Calculated properties

[PBEsol] Fe5Pd7 in C2/m: unit cell volume = 324.4 Å³, number of formula units Z = 2, volume per atom = 13.52 Å³
[r²SCAN+rVV10] CsLa8Au2Sn2As5Te2 in R-3m: conventional cell volume (hexagonal axes, 60 atoms) = 1875 Å³
[HSE06] Cu2Sn in P4/nmm: unit cell volume = 96.29 Å³, number of formula units Z = 2
[SevenNet-0 (machine-learned potential)] MnVO3 in R-3: unit cell volume (hexagonal axes, 30 atoms) = 332.5 Å³
[r2SCAN] bismuth niobate in P3: unit cell volume (Z = 1) = 125.9 Å³
[PBEsol] AgZn5 in P-62m: conventional cell volume (6 atoms) = 85.59 Å³
[MS2] Ti2WAl in Fm-3m: volume of the unit cell (Z = 4) = 252.2 Å³
[PBEsol] FePbTeO6 in P312: conventional cell volume = 119.2 Å³, number of atoms in the cell = 9